DFT results

Calculations on HfPdAs in P-62m, No. 189 with the RPA on formation and cohesion (on r2SCAN's orbitals) (remark: from grey As) yield a RPA formation energy of -0.818 eV per atom.